Computed values

According to r²SCAN, trigonal CaTiN2O8 (space group P-3, trigonal) has an elastic constant C13 of 50.19 GPa, an elastic constant C33 of 114.3 GPa, an elastic constant C44 of 44.51 GPa, a Poisson's ratio (Hill average) of 0.239, a longitudinal speed of sound in a polycrystal of 6.631 km/s and a transverse speed of sound in a polycrystal of 3.881 km/s.
According to r²SCAN, cubic Ba4Pa3VO12 (space group Im-3m, cubic) has a colour CIELAB (L*) of 43, a colour CIELAB (a*) of 9, a colour CIELAB (b*) of 2 and a colour CIELAB (C*) of 9.
According to r2SCAN+U, triclinic Li4Fe3Nb2V3O16 (space group P1, triclinic) has a magnetisation of 0.28 T.
According to LDA, monoclinic CsCrSb2S7 (space group C2, monoclinic) (up-up-down magnetic order) has a magnetic moment of 0.09 μB/atom.
At the r2SCAN+U level, orthorhombic Li2FeBr4 (space group Cmmm, orthorhombic) shows an isochoric specific heat at 298 K of 0.429 J/(g K).
According to r²SCAN, tetragonal KNaGdTaO5 (space group P4/nmm, tetragonal) has a nearest neighbours (Ta–O) of 1.85 Å, a nearest neighbours (Na–O) of 2.27 Å, a nearest neighbours (Gd–O) of 2.44 Å and a nearest neighbours (K–O) of 2.85 Å.
At the r²SCAN level, rhombohedral Al8C3N4 (space group R-3m, rhombohedral) shows a unscreened plasma energy of free electrons of 1.79 eV, a least unscreened plasma energy over polarisations of 0.05 eV, a lowest plasmon of 1.10 eV, a width of clear window above plasmon of 3.46 eV, a sunlight absorbed by an opaque piece of 80 % and a daylight through a 10 nm film of 91 %.
At the HISS level, the (100) surface of RaFAt (space group P4/nmm) (9.6 Å film) shows a theoretical smallest direct gap of 3.912 eV.